Computed values

At the PET-MAD-S 1.6 (machine-learned potential) level, CaO2 (space group C2/c) shows a mean atomic volume of 12 Å³/atom.